DFT results

Task: estimate the r²SCAN+U result for V₄Ag₃O₁₂ in C2.
Answer: total spin moment 1.00 μB per formula unit

Q: What does r²SCAN give for InLaTeO₆ in P-31c?
A: The net magnetic moment is 0.00 μB per formula unit.